Calculated properties

Calculations on Sc2Ir2O7 [Fd-3m] with r2SCAN yield a largest atomic magnetic moment of 0.49 μ_B, a saturation magnetization of 0.19 T, an unsigned degree of spin polarisation at E_F of 98 % and an energy of the lowest non-ferromagnetic order relative to the ferromagnetic state of 7 meV per magnetic atom.

Calculations on Mo3N4 [Pbcn] with r2SCAN yield a largest atomic magnetic moment of 0.81 μ_B, a saturation magnetization of 0.00 T, an unsigned degree of spin polarisation at E_F of 0.00 % and an energy of the lowest non-ferromagnetic order relative to the ferromagnetic state of -108.2 meV per magnetic atom.

Calculations on Mn7Ni8Be [Pm-3m] with r2SCAN yield a largest atomic magnetic moment of 3.80 μ_B, a saturation magnetization of 2.05 T, an unsigned degree of spin polarisation at E_F of 29 % and an energy of the lowest non-ferromagnetic order relative to the ferromagnetic state of 42 meV per magnetic atom.

With r2SCAN, we obtain for CoNi4 [I4/m] a largest atomic magnetic moment of 2.01 μ_B, a saturation magnetization of 1.05 T, an unsigned degree of spin polarisation at E_F of 77 % and an energy of the lowest non-ferromagnetic order relative to the ferromagnetic state of 82 meV per magnetic atom. When Ni0.8Co0.2 (alloy, fcc, Fm-3m) is measured, the saturation magnetisation is 0.91 T.

With r²SCAN+rVV10, we obtain for Sc2Te [P6_3/mmc] a largest atomic magnetic moment of 0.36 μ_B, a saturation magnetization of 0.00 T, an unsigned degree of spin polarisation at E_F of 0.00 % and an energy of the lowest non-ferromagnetic order relative to the ferromagnetic state of -10 meV per magnetic atom.

With r2SCAN, we obtain for SmCr4Al8 [I4/mmm] (remark: 4f moments left out) a largest atomic magnetic moment of 2.94 μ_B, a saturation magnetization of 0.00 T, an unsigned degree of spin polarisation at E_F of 0.00 % and an energy of the lowest non-ferromagnetic order relative to the ferromagnetic state of -408 meV per magnetic atom.

Calculations on Mg3FeO6 [P1] with r2SCAN yield a largest atomic magnetic moment of 2.41 μ_B and a saturation magnetization of 0.00 T.

Calculations on Na6VO4(O2)2 [P2_1/m] with r2SCAN (remark: the magnetic order is undecided) yield a largest atomic magnetic moment of 0.18 μ_B, a saturation magnetization of 0.06 T and an energy of the lowest non-ferromagnetic order relative to the ferromagnetic state of 0.0 meV per magnetic atom.

With r2SCAN, we obtain for YTiNb [Pm] a largest atomic magnetic moment of 0.92 μ_B, a saturation magnetization of 0.00 T, an unsigned degree of spin polarisation at E_F of 0.00 % and an energy of the lowest non-ferromagnetic order relative to the ferromagnetic state of -30 meV per magnetic atom.

With r²SCAN+rVV10, we obtain for (NO2)8Ir(AsF6)7F6 [P-1] (remark: the magnetic order is undecided) a largest atomic magnetic moment of 0.88 μ_B, a saturation magnetization of 0.02 T and an energy of the lowest non-ferromagnetic order relative to the ferromagnetic state of 0.0 meV per magnetic atom.

With r2SCAN, we obtain for Co2Pd16Ge9 [Amm2] (remark: the magnetic order is undecided) a largest atomic magnetic moment of 1.98 μ_B, a saturation magnetization of 0.11 T, an unsigned degree of spin polarisation at E_F of 5 % and an energy of the lowest non-ferromagnetic order relative to the ferromagnetic state of -6 meV per magnetic atom.

With r2SCAN, we obtain for Sr2NiRh3O8 [R-3m] a largest atomic magnetic moment of 1.63 μ_B, a saturation magnetization of 0.00 T, an unsigned degree of spin polarisation at E_F of 0.00 % and an energy of the lowest non-ferromagnetic order relative to the ferromagnetic state of -2 meV per magnetic atom.

Calculations on MnIn2F6 [P-1] with r²SCANh (remark: the magnetic order is undecided) yield a largest atomic magnetic moment of 4.15 μ_B, a saturation magnetization of 0.00 T and an energy of the lowest non-ferromagnetic order relative to the ferromagnetic state of -1 meV per magnetic atom.

With r2SCAN, we obtain for Fe3Co4Zn [P4/mbm] a largest atomic magnetic moment of 3.01 μ_B, a saturation magnetization of 1.91 T, an unsigned degree of spin polarisation at E_F of 17 % and an energy of the lowest non-ferromagnetic order relative to the ferromagnetic state of 184 meV per magnetic atom.

Calculations on Pt2WO5 [Pm] with r2SCAN (remark: the magnetic order is undecided) yield a largest atomic magnetic moment of 0.16 μ_B, an unsigned degree of spin polarisation at E_F of 24 % and an energy of the lowest non-ferromagnetic order relative to the ferromagnetic state of 0.0 meV per magnetic atom.

With r²SCAN+rVV10, we obtain for RuNbO5 [P-1] a largest atomic magnetic moment of 1.28 μ_B, a saturation magnetization of 0.00 T and an energy of the lowest non-ferromagnetic order relative to the ferromagnetic state of -111 meV per magnetic atom.